Simulation summary

1. CSbO3 (No. 166): r²SCAN+rVV10 formation energy -1.23 eV atom⁻¹
2. BaInSb (No. 62): r²SCAN+rVV10 density of states at the Fermi energy including spin-orbit interaction 0.08 per eV per atom
3. Mn5B2Ga (I4/mcm): PBEsol+DMFT largest persistent d-electron local moment in the paramagnet 1.217 Bohr magnetons, largest instantaneous d-shell magnetic moment 2.283 Bohr magnetons, quasiparticle mass enhancement 1/Z 2.773
4. AgCrSnS4 (Imma): r2SCAN formation energy -0.67 eV atom⁻¹
5. SrHgO2 (No. 166): r2SCAN average atomic basin volume of strontium from Bader analysis 17.3 Å³, average atomic basin volume of mercury from Bader analysis 28.8 Å³, average atomic basin volume of oxygen from Bader analysis 17.3 Å³
6. Ba2MgAsP (No. 36): r²SCAN+rVV10 Mg-site Vzz -0.70 ×10²¹ V/m², EFG asymmetry parameter η at the Mg site 0.74, modulus of the magnesium nuclear quadrupole coupling e²Qq/h 3.36 MHz, maximum magnesium nuclear quadrupole resonance (NQR) frequency 0.928 MHz, As-site Vzz -5.44 ×10²¹ V/m², EFG asymmetry parameter η at the As site 0.38
7. Ca2IrO4 (No. 61): r2SCAN maximum spin moment within an atomic sphere 0.36 Bohr magnetons, energy difference E_non-AM − EAM between the most stable non-altermagnetic and altermagnetic orders -0.4 meV per magnetic atom
8. TiFe3 (Fm-3m): r2SCAN optical reflectivity R at 450 nm 55 %, optical reflectivity R at 550 nm 53 %, optical reflectivity R at 633 nm 51 %, optical reflectivity R at 650 nm 51 %
9. Y3IrO6 (No. 148): r2SCAN mean net atomic charge of Y from Bader analysis 2.21 e, mean net atomic charge of Ir from Bader analysis 1.33 e, mean net atomic charge of O from Bader analysis -1.33 e
10. PtAu2F8 (No. 2): r²SCAN+rVV10 square root of the a-axis mean-square displacement of F at 298 K 0.128 angstrom, root-mean-square displacement of fluorine atoms along b at 298 K 0.138 angstrom, square root of the c-axis mean-square displacement (MSD) of F at 298 K 0.137 angstrom
11. monoclinic ZrO2 (No. 14), silicon at the zirconium position adjacent to an oxygen vacancy defect (Si_Zr–Vac_O): r2SCAN pair binding energy ((Si_Zr–Vac_O)^{••} from Si_Zr^{×} + Vac_O^{••}, > 0 is attractive) 1.14 eV, pair binding energy ((Si_Zr–Vac_O)^{×} from Si_Zr^{×} + Vac_O^{×}, > 0 is attractive) 0.69 eV, pair binding energy ((Si_Zr–Vac_O)′ from Si_Zr′ + Vac_O^{×}, > 0 is attractive) 0.94 eV
12. CuCoF5 (C2/c): HSE06 calculated minimum direct band gap 3.79 eV